Al2Mo3O12 (Pbcn), Mo on Al's site by HSE06 => acceptor ionization energy (0/−) 5.12 eV, (0/−) defect level below the bottom of the conduction band 0.16 eV